At the a dielectric-dependent hybrid+SOC level, β-(Al0.375Ga0.625)2O3/β-Ga2O3 on a (2̄01) β-(Al0.375Ga0.625)2O3 substrate (remark: this method failed a lab check: barrier for holes) shows a VBM of β-(Al0.375Ga0.625)2O3 relative to β-Ga2O3 of -0.139 eV.
At the r2SCAN meta-GGA level, Ga₄ZnTaHfSi (space group Pmm2) shows a D_calc of 9.64 g/cc, a decomposition energy (negative if stable) of 65 meV per atom, a cohesive energy per atom of 4.28 eV/atom and a total density of states (TDOS) at E_F of 0.14 per eV per atom.